DFT results

crystal; space group; method; Γ_4ph/Γ_total of heat-carrying phonons at 300 K (r2SCAN+U, BTE) [%]; Λ50 (r2SCAN+U phonon BTE, 300 K) [nm]
alpha-CuV₂O₆; P1̄; r²SCAN+U+rVV10; 11.6; 7.2